Calculated properties

When Sr2Pt2InSn3 (Cm, monoclinic) is calculated with HSE06, the DOS near E_F (about ±0.2 eV) is 0.326 states/eV per atom.
We ran HSE06 with spin–orbit coupling on electrons in β′-MoO3 (P21/c) and found that its 900 K Seebeck coefficient when doped to 1e+18 carriers per cubic centimeter is -690 μV/K, its 900 K Seebeck coefficient when doped to 1e+19 carriers per cubic centimeter is -492 μV/K, its 900 K Seebeck coefficient when doped to 1e+20 carriers per cubic centimeter is -295 μV/K and its 900 K Seebeck coefficient when doped to 1e+21 carriers per cubic centimeter is -114 μV/K.
We ran r²SCAN+rVV10 on TcI2Cl2 (Immm, orthorhombic) and found that its electron effective mass along a is 1.3 m_e, its conduction-band effective mass along c is 18 m_e and its electron effective mass along the b axis is 24 m_e.
We ran r²SCAN+rVV10 on (P3N5H5Cl4)(P2O2NCl4) (P-1, triclinic) and found that its hydrogen 1s occupation number per atom is 0.4, its DOS-weighted average of E − E_VBM over occupied H 1s states is -6.72 eV, its chlorine 3p occupation number per atom is 5.2 and its DOS-weighted average of E − E_VBM over occupied Cl 3p states is -2.59 eV.
We ran r²SCAN+rVV10 on Na3LiNp2Te6 (C2/m) and found that its electric field gradient V_zz at Li is 0.01 ×10²¹ V/m².
We ran r2SCAN on Heusler NbCo2Al ((001) plane strained biaxially by -0.8%) (remark: without LO-TO splitting) and found that its maximum zone-center phonon frequency (no LO-TO splitting) is 332 cm-1.
We ran r²SCAN+rVV10 on Ac2Ni2I (P-6m2, hexagonal) and found that its volume is 28.0 Å^3/atom.
We ran HSE06 with spin–orbit coupling on electrons in Mg2TaN3 (C2/m) and found that its 300 K Seebeck coefficient when doped to 1e+18 carriers per cubic centimeter is -398 μV/K, its 300 K Seebeck coefficient when doped to 1e+19 carriers per cubic centimeter is -208 μV/K, its 300 K Seebeck coefficient when doped to 1e+20 carriers per cubic centimeter is -69 μV/K and its 300 K Seebeck coefficient when doped to 1e+21 carriers per cubic centimeter is -41 μV/K.
We ran HSE06 on an O-on-P substitution complexed with a Be-on-In substitution in ZB InP and found that its total magnetic moment in charge state +2 is 0 μB and its total magnetic moment in charge state 0 is 0 μB.
We ran r²SCAN+rVV10 on R-3m Sr3V2O8(0001) on Cm ScAl3N4(010) [wurtzite (11-20)] and found that its work of separation (WoS) is 1.11 J/m², its shortest interatomic distance across the interface is 1.90 angstrom and its interfacial dipole energy is -2.59 eV.
When Ta2Nb4Si3C3 (C2/c, monoclinic) is calculated with r2SCAN, the Ta–C nearest-neighbor distance is 2.19 angstrom, the Nb–C nearest-neighbor distance is 2.22 angstrom and the Nb–Si nearest-neighbor distance is 2.64 angstrom.
When K2AcNpTe4 (P2/m, monoclinic) is calculated with r²SCAN+rVV10, the electron effective mass along the b axis is 0.58 m_e, the m_e* at 5° from [101] is 0.60 m_e and the m_e* at 3° from [10−1] is 1.9 m_e.
We ran r²SCAN+rVV10 on Cs3VS4 (Pnma) and found that its pressure coefficient of the band gap dE_g/dP is 3.4 meV/GPa, its calculated band-gap deformation potential dE_g/d ln V is -0.07 eV, its calculated direct-gap volume deformation potential a_V is 0.10 eV and its incompressibility K is 19.9 GPa.
We ran r2SCAN on Cu2C5NH4SBr (Pc, monoclinic) (remark: signs depend on the cell's orientation) and found that its piezoelectric charge constant (d31) is -3.8 pC/N, its piezoelectric charge constant (d32) is 1.6 pC/N, its piezoelectric charge constant (d33) is 2.6 pC/N and its piezoelectric charge constant (d35) is 1.2 pC/N.
We ran r2SCAN on TiPtAl (P-62c, hexagonal) and found that its interband imaginary permittivity ε″ at 3 eV is 13 and its interband imaginary permittivity ε″ at 5 eV is 11.
We ran r2SCAN on RbPd2F5 (Imma) and found that its antiferromagnetic transition temperature is 46 K, its mean-field transition temperature T_MF is 94 K, its Θ_CW is -55 K, its magnon energy bandwidth is 32 meV, its max. magnon speed is 13 km s⁻¹ and its smallest spin wave velocity is 0.93 km s⁻¹.
When B5Al3PSb7 (Pmm2, orthorhombic) is calculated with PET-OMAD-S (machine-learned potential) (remark: without LO-TO splitting), the maximum zone-center phonon frequency (no LO-TO splitting) is 599 cm-1.
We ran r²SCAN+U+rVV10 on K2AgMoBr6 (R-3m, rhombohedral) and found that its energy above hull (E_hull) is 30 meV per atom and its mass density is 4.06 g cm⁻³.
When NaTaVCo2Sb3 (P3m1, trigonal) (temperature: 300) is calculated with Boltzmann equation in PET-MAD, on a structure that the potential relaxed and DFT didn't, the Tr(κ_L)/3 at room temperature (BTE, ML interatomic potential) is 3.54 W m⁻¹ K⁻¹, the MLIP-BTE lattice thermal conductivity κ_L in the best-conducting direction at room temperature is 4.95 W m⁻¹ K⁻¹, the lattice thermal conductivity along the least conductive direction at room temperature (BTE, machine-learned potential) is 0.71 W m⁻¹ K⁻¹, the lattice thermal conductivity anisotropy ratio κ_max/κ_min at room temperature (BTE, machine-learned potential) is 7.00, the average lattice thermal conductivity without isotope scattering at room temperature from the Boltzmann transport equation with a machine-learned interatomic potential is 3.55 W m⁻¹ K⁻¹ and the average phonon linewidth as a percentage of frequency at room temperature from a BTE calculation with a machine learning potential (MLP) is 1.32 %.
We ran r2SCAN on a ThAgZn(10-13) slab (P63/mmc, hexagonal) and found that its surface energy σ is 1.19 J/m².
We ran r²SCAN+rVV10 shifted to the HSE06 gap on C28H46Ni (P-1, triclinic) and found that its n(0) is 1.67, its high-frequency dielectric constant ε_∞ is 2.79, its optical constant n at 589 nm is 1.70, its Δn(λ → ∞) is 0.019, its 589 nm birefringence is 0.031 and its Abbe coefficient is 33.
We ran r²SCAN and r²SCAN+rVV10 on MoO2Cl2·H2O (Pmn21, orthorhombic) (remark: signs depend on the cell's orientation) and found that its electro-optic coefficient r42 is 1.38 pm/V, its electro-optic coefficient r33 is 1.27 pm/V, its electro-optic coefficient r51 is 0.80 pm/V, its electro-optic coefficient r13 is 0.74 pm/V and its electro-optic coefficient r23 is -0.46 pm/V.
When SrAu4In2 (I4/mmm, tetragonal) is calculated with PET-MAD-S 1.6 (machine-learned potential) (remark: without LO-TO splitting), the maximum zone-center phonon frequency (no LO-TO splitting) is 193 cm-1.
When Na2BaSnS4 (I-42m, tetragonal) is calculated with r²SCAN+rVV10, the magnitude of e²qQ/h at the Ba site is 28.3 MHz, the highest nuclear quadrupole resonance frequency of barium is 14.2 MHz, the electric field gradient V_zz at Sn is 1.65 ×10²¹ V/m², the η_Q(Sn) is 0.00, the electric field gradient V_zz at S is 13.3 ×10²¹ V/m² and the η_Q(S) is 0.18.